Simulation summary

Q: What does PBEsol give for SnGe in P63mc?
A: The unit cell volume is 115.1 Å³, the number of formula units Z is 2 and the volume per atom is 28.78 Å³.

Task: estimate the r2SCAN result for Mn2PtO6 in C2/m.
Answer: unit cell volume 350.6 Å³ and number of formula units Z 4

Q: What does SevenNet-0 (machine-learned potential) give for monoclinic Ge4SSe2Te in P2/m, no. 10?
A: The unit cell volume (8 atoms) is 187.8 Å³.

Task: estimate the MACE-MPA-0 (machine-learned potential) result for triclinic TaNb2WO8 in P-1, no. 2 (remark: doubtful: it relaxed to a cell whose proportions differ from the given one's by over 8%).
Answer: unit cell volume (12 atoms) 149.6 Å³

Task: estimate the PBE result for hexagonal NbC in P63/mmc, no. 194.
Answer: unit cell volume (Z = 2) 45.38 Å³ and volume per atom 11.35 Å³

Q: What does r2SCAN give for orthorhombic W13Mo3 in Amm2, no. 38?
A: The unit cell volume (32 atoms) is 507.5 Å³.

Task: estimate the PBE result for rhombohedral Li4In3GaSe8 in R3m, no. 160.
Answer: unit cell volume (hexagonal axes) 1263 Å³ and number of formula units Z 3

Q: What does PBEsol give for TlVMoO6 in P-1?
A: The unit cell volume (18 atoms) is 271.3 Å³.

Q: What does r2SCAN give for orthorhombic CoP2 in Pnnm, no. 58?
A: The unit cell volume is 77.82 Å³ and the number of formula units Z is 2.

Q: What does r2SCAN give for V3SiB4 in P-6m2?
A: The unit cell volume is 73.44 Å³ and the number of formula units Z is 1.

Task: estimate the PBE+U result for Rb2NaVO4 in P21/m.
Answer: unit cell volume (16 atoms) 300.5 Å³ and volume per atom 18.78 Å³

Q: What does HSEsol give for normal spinel MgAl2O4?
A: The unit cell volume (Z = 8) is 518.6 Å³.

Task: estimate the PBE result for trigonal NaLiS2 in P3m1, no. 156.
Answer: unit cell volume 317.8 Å³ and number of formula units Z 4

Q: What does LDA give for rhombohedral Ga2AsSb in R-3m, no. 166?
A: The unit cell volume (hexagonal axes, 12 atoms) is 244.1 Å³ and the volume per atom is 20.34 Å³.

Q: What does MACE-MPA-0 (machine-learned potential) give for Pt4NiAl3 in P3m1?
A: The unit cell volume (Z = 1) is 116.8 Å³.

Q: What does PBEsol give for tetragonal Al3GeP2 in I-4m2, no. 119?
A: The unit cell volume is 257.0 Å³ and the number of atoms in the cell is 12.